{"compound": "ScHf4NbSi4", "space_group": "Pm", "method": "DFT (r2SCAN)", "magnetic moment [μB per formula unit]": 0.00}
{"compound": "VPt2Sb3", "space_group": "Imm2", "method": "r2SCAN+rVV10", "magnetic moment [μB per formula unit]": 0.2}
{"compound": "Ba3Mg2(CO3)4(C2O4)", "space_group": "P-1", "method": "DFT (r2SCAN)", "magnetic moment [μB per formula unit]": 0.00}
{"compound": "Fr2MoAuI6", "space_group": "Fm-3m", "method": "B1WC", "remark": "another spin order may be lower", "magnetic moment [μB per formula unit]": 3.0}
{"compound": "NiInTe4", "space_group": "P2/m", "method": "r2SCAN+rVV10", "magnetic moment [μB per formula unit]": 0.00}
{"compound": "TiSi5O12", "space_group": "C2", "method": "DFT (r2SCAN)", "magnetic moment [μB per formula unit]": 0.00}
{"compound": "Sr2RhCoN", "space_group": "P4/mmm", "method": "DFT-PBEsol", "remark": "another spin order may be lower", "magnetic moment [μB per formula unit]": 1.49}
{"compound": "SrBi2Te4", "space_group": "R-3m", "method": "vdW-DF3-opt2", "magnetic moment [μB per formula unit]": 0.00}